Simulation summary

Formula & Space group & Functional & Result \\
\hline
Rh$_2$VGa & I4/mmm & r2SCAN & volume of the unit cell (Z = 2) 108.5 Å³ \\
Pb$_2$Ge$_5$Se$_5$Te$_2$ & Imm2 & PBEsol & volume of the unit cell (28 atoms) 703.3 Å³ \\
Li3LuAs2 & P-3m1 & r2SCAN & volume of the unit cell (6 atoms) 100.7 Å³; volume per atom 16.79 Å³ \\
Ti$_3$NbCu$_3$ & R3m & SevenNet-0 (machine-learned potential) & volume of the unit cell (hexagonal axes) 322.1 Å³; number of atoms in the cell 21 \\
AgNpBr6 & C2/m & r²SCAN+rVV10 & volume of the unit cell 503.2 Å³; number of atoms in the cell 16 \\
Mg5ZnAl4N8 & P1 & r2SCAN & volume of the unit cell 198.3 Å³; number of formula units Z 1 \\
Sc$_3$InAlN$_5$ & Imm2 & PBE & volume of the unit cell 225.7 Å³; number of formula units Z 2 \\
Y$_5$Zn$_2$Te$_2$ & Cmce & r²SCAN+rVV10 & volume of the unit cell 951.1 Å³; number of atoms in the cell 36 \\